Calculated properties

crystal, symmetry, system, expt., theory, remark, result
Y6Te2Se, C2/m, -, -, r2SCAN+rVV10, "metallic, and in good metals electrons carry most of the heat", bulk over shear modulus 1.76; longitudinal sound speed 4.36 km/s; transverse sound speed 2.48 km/s; mean sound speed 2.75 km/s; Debye temperature 270 K; minimum lattice thermal conductivity 0.56 W/(m K)
α-GeTe, R3m, "Ti on Ge's site, in the growth that favours it most", -, r2SCAN+rVV10 with HSE06 band edges, -, formation energy with Fermi level at valence band top (charge +2) 1.05 eV; formation energy with Fermi level at valence band top (charge +1) 1.11 eV; formation energy with Fermi level at valence band top (charge 0) 1.43 eV; formation energy with Fermi level at valence band top (charge -3) 4.25 eV; formation energy with Fermi level at valence band top (charge -4) 5.18 eV
AgV₂S₄, "C2/m, monoclinic", -, -, r2SCAN, -, states at the Fermi level per eV per atom of its element (Ag 4d) 0.057; states at the Fermi level per eV per atom of its element (V 3d) 1.00; states at the Fermi level per eV per atom of its element (S 3p) 0.13
Ba₃NiO₄, "R-3, rhombohedral", -, -, r2SCAN+U, -, mean on site force constant (Ba) 93 N/m; mean on site force constant (Ni) 231 N/m; mean on site force constant (O) 106 N/m
AuIn3Sn2S8, R3m, -, -, HSE06, -, computed band gap 0.10 eV
amorphous Hf75Si9Zr9Ta7 oxide, -, -, -, r2SCAN, a learned potential made the glass, static dielectric constant 18.422
Pt7In3, C2/m, at 5 GPa, -, r2SCAN, -, density of states within about 0.2 eV of the Fermi level 0.509 states/eV per atom
La₈CoRu₂, "C2/m, monoclinic", -, -, r2SCAN, -, quadrupole coupling size (Ru) 145 MHz; highest NQR line (Ru) 43.4 MHz
Ca5PdZn4, P4/mmm, -, -, r2SCAN, -, mean Bader basin volume (Ca) 15.0 Å³; mean Bader basin volume (Pd) 31.9 Å³; mean Bader basin volume (Zn) 32.5 Å³
alpha-CsReO₄, "I4₁/amd, tetragonal", -, -, r2SCAN, -, mean Bader charge (Cs) 0.93 e; mean Bader charge (Re) 2.90 e; mean Bader charge (O) -0.96 e
Ga₅As₂PS₃, "Pmm2, orthorhombic", -, -, r2SCAN + spin-orbit coupling, -, "undoped conductivity over relaxation time (a, 900 K) 0.00056 ×10¹⁸ per Ω m s; undoped conductivity over relaxation time (b, 900 K) 0.00016 ×10¹⁸ per Ω m s; undoped conductivity over relaxation time (c, 900 K) 0.00022 ×10¹⁸ per Ω m s"
RuPtAl₂, "P4/mmm, tetragonal", -, -, HSE06, -, lowest optical phonon at the zone centre (negative if imaginary) 143.3 cm⁻¹
MgSiO3, R3c, -, "MgSiO3 (perovskite (GdFeO3 type), Pnma): bulk modulus 246.4 GPa (Hill average)", N12, -, bulk modulus 241 GPa
C12H11F3N6, P-1, -, -, r2SCAN+rVV10, -, computed band gap 3.92 eV
BiSb₂Te₃, "P-3m1, trigonal", -, -, r2SCAN+rVV10, -, sunlight absorbed by an opaque piece 34 %; daylight through a 10 nm film 7 %; width of hyperbolic range 0.00 eV; mean interband ε2 from 800 to 2500 nm 27
PtF₆, "Pnma, orthorhombic", -, -, r2SCAN+rVV10, -, magnetisation 0.26 T; spin polarisation at Fermi level -100 %
fcc Cu(111)/hexagonal WSe₂(0001), -, -, -, r2SCAN+rVV10, -, shortest distance across 2.58 Å; interface dipole 0.76 eV
CsMoO₃(IO₃), "Pna2₁, orthorhombic", -, -, r2SCAN, -, strongest Raman line 945 cm-1; strongest Raman line percent of area 10; strongest Raman line efficiency 520 ×10⁻⁹ per cm per sr; total Raman efficiency 5300 ×10⁻⁹ per cm per sr; mean electronic permittivity 3.78
YCoAg, "Cmcm, orthorhombic", -, -, r2SCAN, -, log moment slope with log volume 1.38; hydrostatic bulk modulus 72.4 GPa
AsTe, "Fm-3m, cubic", +0.5% uniaxial strain along [001], -, MACE-MPA-0 (machine-learned potential), -, "energy relative to the unstrained cell 0.271 meV/atom; uniaxial stress, positive in tension 0.668 GPa"
AgZnAsS3, Cc, -, -, r2SCAN, -, field gradient Vzz (Ag) 6.73 ×10²¹ V/m²; field gradient's asymmetry (Ag) 0.84; field gradient Vzz (Zn) -2.19 ×10²¹ V/m²; field gradient's asymmetry (Zn) 0.83; quadrupole coupling size (Zn) 6.47 MHz; highest NQR line (Zn) 1.76 MHz
InGa₂, "I4/mmm, tetragonal", -, -, PET-OMat-S (machine-learned potential), -, volume 21.8 Å³ per atom
CoGe₄, "Ccce, orthorhombic", -, -, HSE06, -, bulk modulus 82 GPa
GeO2, P3121, "Cl migration by the interstitial mechanism, α-quartz, charge +1", -, r2SCAN, -, migration barrier (along [0 0 1]) 0.95 eV; upper bound on the migration barrier (in all three dimensions) 1.44 eV
wurtzite GaP, P63mc, "S on P's site, in the growth that favours it most", -, r2SCAN with HSE06 band edges, further charges may be stable, formation energy with Fermi level at valence band top (charge +1) -0.48 eV; formation energy with Fermi level at valence band top (charge -1) 3.74 eV
tetragonal V₃B₂(100)/cubic BaSe(100), -, -, -, r2SCAN+rVV10, -, shortest distance across 2.46 Å; interface dipole 1.32 eV
Mg₂TaVO₆, "R3, rhombohedral", -, -, r2SCAN+U and HSE06, -, static permittivity 21.0
(0001) GaAlO₃ surface, "R3c, rhombohedral", -, -, r2SCAN, -, surface energy 1.67 J/m²
ilmenite-type ZnGeO3, R-3, -, -, an optimally tuned hybrid with spin-orbit coupling, -, computed band gap 5.26 eV
hexagonal MnCoGe, -, "gallium on the cobalt site (Ga_Co), 1 in 12", -, r2SCAN, -, substitution energy 1.29 eV
Ba₃Ti₂S₇, "I4/mmm, tetragonal", at 2 GPa, -, PBEsol, -, lowest optical phonon at the zone centre (negative if imaginary) 39.87 cm⁻¹
Rb₂Ti₃O₇, "P2₁/m, monoclinic", -, -, r2SCAN shifted to the HSE06 gap, -, onset of direct absorption at 1 per μm 4.79 eV; computed onset above band gap 0.11 eV; onset of direct absorption at 10 per μm 4.95 eV; direct absorption at 589 nm 0.00 per μm; efficiency of an ideal solar cell 0.5 μm thick by direct absorption 0.0 %